At the r2SCAN level, Pr3Au3Bi4 (I-43d) shows a unit cell volume of 1098 Å³, a number of atoms in the cell of 40 and a volume per atom of 27.44 Å³.
According to PBEsol, CaPb intermetallic (P4/mmm, no. 123) has a conventional cell volume of 57.46 Å³ and a number of formula units Z of 1.